[r2SCAN+rVV10] Al₃Sc(111) in contact with Ta-ended Ta₂N(101̄1) (remark: this method failed its lab check): interfacial work of separation = 3.81 J m⁻², effective work of adhesion min(W_sep, 2γ_metal) = 3.00 J m⁻², contact angle = 0 degrees
[r2SCAN with spin–orbit coupling] Li₃GaB₂O₆ [P1̄], mobile holes (h⁺) (remark: The holes are so heavy that they may hop rather than move in bands, which the calculation assumes): Seebeck coefficient α for a doping density of 1e+18/cm³ at 900 K = 811 μV K⁻¹, Seebeck coefficient α for a doping density of 1e+19/cm³ at 900 K = 612 μV K⁻¹, Seebeck coefficient α for a doping density of 1e+20/cm³ at 900 K = 414 μV K⁻¹, Seebeck coefficient α for a doping density of 1e+21/cm³ at 900 K = 214 μV K⁻¹
[r2SCAN+rVV10] MgB₉N(0001) (R3̄m)/Ge(100) (Fd3̄m) junction: interfacial work of separation = 1.94 J m⁻², shortest film–substrate distance = 2.01 Å, interface dipole = -0.149 eV
[DFT-r2SCAN] InPdTe [F4̄3m]: optical absorption per unit volume of a small spherical particle in water between 400 and 700 nm = 10 μm²/μm³, optical absorption per unit volume of a small spherical particle in water between 700 and 1350 nm = 7.9 μm²/μm³
[DFT-r2SCAN] Ti6VGa [Amm2]: C11 = 167 GPa, C12 = 99.4 GPa, C13 = 69.0 GPa, C22 = 134 GPa, C23 = 98.3 GPa, C33 = 157 GPa
[r2SCAN+rVV10] rocksalt LaSb [Fm3̄m], (110) slab, terminated by half a layer of LaSb, with LaSb beneath: surface formation energy = 0.99 J m⁻²
[r2SCAN with HSE06 band edges] Ti2O(PO4)2 [P-1], N on O's site, site 2i at 0.1 0.24 0.21, in the growth that favours it most: formation energy at the VBM for charge state +1 = 1.31 eV, formation energy at the VBM for charge state 0 = 2.62 eV, formation energy at the VBM for charge state -1 = 4.75 eV
[r2SCAN+rVV10] Nb₆Ba₁₁S₂₈ [P1]: shear modulus = 18.3 GPa, E = 48.2 GPa, Poisson's ratio ν = 0.32, density = 4.30 g/cc, bulk modulus (K) = 43.5 GPa, elastic anisotropy index Aᵁ = 0.86
[DFT-r2SCAN] Na3H2F [C2/c]: hole mass 8° off [101̄] = 1.3 m0, hole eff. mass (b direction) = 2.1 m0, hole mass 9° off [101] = 5.3 m0
[DFT-r2SCAN] Rh₂KP₂ [I4/mmm], (103) slab, Rh-terminated, with P beneath: vacuum work function = 3.99 eV
[r2SCAN+rVV10 with HSE06 band edges] F-43m SiC(110) on Pnma GdAlO3(001) (remark: 4f levels left out): VBO (SiC − GdAlO₃) = 3.08 eV, CBO (SiC − GdAlO₃) = -1.53 eV
[DFT-r2SCAN] GaPt₈Si₂ [C2/m]: reflectivity (450 nm) = 60 %, reflectivity (550 nm) = 63 %, reflectivity (633 nm) = 64 %, reflectivity (650 nm) = 64 %
[DFT-PBEsol] Gd3ScC [Pm-3m]: E_form = -0.02 eV atom⁻¹
[DD-RSH-CAM with spin-orbit coupling] In₄Se₃S [P6₃/mmc]: calculated band gap E_g = 1.68 eV
[DFT-r2SCAN] SnZn₂Mg₃ [P4/mmm], (110) slab, 11.7 Å film: surface formation energy = 0.66 J m⁻²
[r2SCAN+U shifted to the HSE06 gap] NiFe₅P₆O₂₄ [P1]: calculated absorption onset energy minus bandgap = 0.01 eV, direct optical absorption onset E_onset at 10 μm⁻¹ = 1.48 eV, direct contribution to the absorption coefficient at 589 nm = 6.3 per μm, photovoltaic efficiency limit of a 0.5 μm film from direct optical transitions = 31.6 %
[BEEF-vdW] ScPoBr [Pmmn], freestanding sheet, 1 layer: energy of cleavage = 0.17 J m⁻²
[r2SCAN with HSE06 band edges] ScBiO₄ [Cmmm], Oᵢ, in equilibrium with the phases into which the crystal would decompose: formation energy at the VBM for charge state 0 = 1.82 eV, formation energy at the VBM for charge state -1 = 4.01 eV
[DFT-r2SCAN] Ga₈As₇N [F4̄3m], at 600 K: phonon frequency below which 50% of the heat is carried = 54 cm⁻¹, phonon frequency below which 90% of the heat is carried = 103 cm⁻¹
[DFT-r2SCAN] Sr5Si4 [C2/m]: Si 3p orbital occupancy per atom = 3.8, mean energy of the filled silicon 3p states measured from the Fermi level = -2.18 eV
[r2SCAN+rVV10] Bi₃Y₈Sb₃ [C2], 121Sb Mössbauer spectroscopy: ⟨δ⟩ relative to InSb = 1.67 mm/s
[DFT-PBEsol] TiZrN₂ [R3̄m]: density = 6.57 g/cc, energy relative to the most stable decomposition products = 52 meV atom⁻¹, D(E_F) = 0.38 per eV per atom
[DFT-r2SCAN] NdBO3 [Pnma], at 300 K: κ_L = 3.8 W m-1 K-1, isotopically pure lattice thermal conductivity = 4.3 W m-1 K-1, κ_lat (grain size 100 nm) = 3.0 W m-1 K-1, thermal diffusivity due to phonons = 1.6 mm²/s, isochoric volumetric heat capacity = 2.34 MJ/(m³ K), C_v-weighted anharmonic phonon linewidth as % of frequency = 2.9
[DFT-HSE06] amorphous Ta2O5, F on O's site, mean over sites, Fermi level at the valence band's top, against F2 molecules and O2 molecules (remark: this method failed its lab check; a learned potential made the glass): defect formation enthalpy in charge state +1 = -3.98 eV, defect formation enthalpy in charge state 0 = 0.60 eV